DFT (r2SCAN) gives Ti6Zn5In [Immm] a plasma frequency of 4.47 eV, a rms Fermi velocity of 5.22 ×10⁵ m/s, a resistivity times mean free path of 13.7 ×10⁻¹⁶ Ω m², a lowest plasma frequency of 3.19 eV, a highest plasma frequency of 5.18 eV and a resistivity times mean free path along best axis of 10.2 ×10⁻¹⁶ Ω m². DFT (r2SCAN) predicts that rhombohedral Mg₁₆RhAl₁₂ [R3m, #160] has a states at the Fermi level of 0.35 per eV per atom. r²SCAN+rVV10 gives Im-3m Cr(110) on Fm-3m ScB12(110) a work of separation of 4.69 J/m², a shortest distance across of 2.06 Å and a contact potential of -0.75 eV. r²SCAN+rVV10 shifted to the HSE06 gap predicts that triclinic C₁₈H₁₄N₂O₂ [P-1, #2] has a refractive index at long wavelengths of 1.81, an electronic permittivity of 3.27, a refractive index at 589 nm of 1.86, a birefringence at long wavelengths of 0.260, a birefringence at 589 nm of 0.297 and a Abbe number of 20. hybrid DFT (HSE06) predicts that F on N's site next to F on N's site in wurtzite GaN [P63mc] has a net spin moment (charge +4) of 0 μB, a net spin moment (charge +2) of 0 μB and a net spin moment (charge 0) of 0 μB. r²SCAN+rVV10 predicts that ZrO₂-Nb₂O₅ glass (27.4 mol% Nb₂O₅, balance ZrO₂) (remark: a learned potential made the glass) has a density of 5.149 g/cm³, a Young's modulus of 111.354 GPa, a mean coordination of the cations of 6.337, a mean bond length of 2.079 Å and a formation energy of -3.287 eV/atom. rVV10 gives rhombohedral Pb₂Bi₂STe₄ [R3m, #160] a hole mass (harmonic mean over directions) of 0.499 m_e, a shear modulus (Hill average) of 8.50 GPa, a Young's modulus (Hill average) of 23.48 GPa, an elastic constant C11 of 54.75 GPa and an elastic constant C12 of 25.63 GPa. r²SCAN+rVV10 gives triclinic HgAuI₃ [P-1, #2] a mean Bader basin volume (Hg) of 26.4 Å³, a mean Bader basin volume (Au) of 29.7 Å³ and a mean Bader basin volume (I) of 42.6 Å³. PBE0 gives monoclinic ZrO2 [P21/c] a formation energy of -3.6 eV/atom. Experiment gives it a formation enthalpy of -261.5 kcal/mol (monoclinic, 298 K). DFT (r2SCAN) predicts that the monoclinic Ba₂Cd(HPO₄)₂(H₂PO₄)₂(100) surface [P2₁/c, #14] (HO (out of HO₂) termination above H, a half-occupied layer of O, a half-occupied layer of O, P, O (out of HO₂) and H) has a filled surface states above valence top of 0.87 eV, an empty surface states below conduction bottom of 0.29 eV and a tensile surface stress averaged over directions of 0.7 N/m. hybrid DFT (HSE06) gives NiCl2 [R-3m] a computed layer band gap of 4.22 eV. r²SCAN+rVV10 gives orthorhombic SrCaZnSbP [Cmc2₁, #36] a rms displacement at 298 K (Zn, a) of 0.098 Å, a rms displacement at 298 K (Zn, b) of 0.132 Å, a rms displacement at 298 K (Zn, c) of 0.120 Å, a rms displacement at 298 K (Sb, a) of 0.089 Å, a rms displacement at 298 K (Sb, b) of 0.100 Å and a rms displacement at 298 K (Sb, c) of 0.106 Å. r²SCAN+rVV10 predicts that monoclinic BaAsS₃ [P2₁/c, #14] has a rms displacement along one axis at 298 K (Ba) of 0.126 Å, a rms displacement along one axis at 298 K (As) of 0.112 Å and a rms displacement along one axis at 298 K (S) of 0.132 Å. mBEEF gives Sc2HfZn [P4/mmm] a density of states within about 0.2 eV of the Fermi level of 0.931 states/eV per atom and a mean Fermi velocity of 2.383 10⁵ m/s. r²SCAN+U shifted to the HSE06 gap gives γ-dicobalt silicate an onset of direct absorption at 10 per μm of 5.43 eV, a direct absorption at 589 nm of 0.00 per μm and an efficiency of an ideal solar cell 0.5 μm thick by direct absorption of 0.1 %. DFT (r2SCAN) gives LiY4AlSi2 [Pmm2] a formation energy of -0.5 eV/atom. DFT (r2SCAN) gives hexagonal La₁₀Sn₃Bi₃ [P-62m, #189] an elastic constant (C11) of 94.4 GPa, an elastic constant (C12) of 35.9 GPa, an elastic constant (C13) of 25.8 GPa, an elastic constant (C33) of 78.0 GPa and an elastic constant (C44) of 24.9 GPa. DFT-LDA predicts that trigonal YSc₃C₂Se₂ [P3m1, #156] (at the lattice parameters of YSc₃C₂S₂) has a computed band gap of 0.0 eV. hybrid DFT (HSE06) predicts that a neutral Y monovacancy (V_Y) in rhombohedral RbLi₂YCl₆ [R-3, #148] (supercell of 40 atoms) has a computed widest gap near the Fermi level of 4.878 eV, a computed gap between filled and empty levels of 0.912 eV, a net spin moment of the cell of 3 μB and a largest spin moment on one atom of 0.380 μB. HSE06 with spin–orbit coupling gives the In₀.₅Al₀.₅As₀.₃₁₂₅Sb₀.₆₈₇₅/gallium antimonide interface, coherently strained to (001)-oriented GaSb an electron barrier from the first layer into the second of -0.086 eV, a hole barrier from the first layer into the second of -0.280 eV, a computed first layer's gap of 0.956 eV and a computed second layer's gap of 0.589 eV. r²SCAN+U gives monoclinic Ba₂CoSi₂O₇ (remark: without LO-TO splitting) a highest zone-center phonon frequency of 981 cm-1. hybrid DFT (HSE06) predicts that CdMn2O4 [I41/amd] has a computed band gap of 2.9 eV. r²SCAN+rVV10 gives hexagonal KAs₄O₆Cl [P6/mmm, #191] a hole mass (in the ab plane) of 2.4 m_e and a hole mass (along c) of 0.91 m_e. DFT (r2SCAN) gives tetragonal La₅Ir₂Cu [I4/mcm, #140] a plasma frequency of 2.51 eV, a rms Fermi velocity of 2.45 ×10⁵ m/s, a resistivity times mean free path of 21.4 ×10⁻¹⁶ Ω m², a lowest plasma frequency of 2.35 eV, a highest plasma frequency of 2.59 eV and a resistivity times mean free path along best axis of 20.4 ×10⁻¹⁶ Ω m².